Calculated properties

According to HSE, a substitutional nitrogen impurity at the tellurium site neighboring interstitial hydrogen in cubic ZnTe (space group F-43m) (remark: the host may rearrange around N_Te–H_i(-2)) has a metastable transition level above valence band (-1/-2) of 1.75 eV and a metastable transition level below conduction band (-1/-2) of 0.49 eV.
At the HSE level, As on Si's site next to F on O's site in α-quartz SiO2 (space group P3221) shows a metastable transition level above valence band (-1/-2) of 6.43 eV and a metastable transition level below conduction band (-1/-2) of 1.35 eV.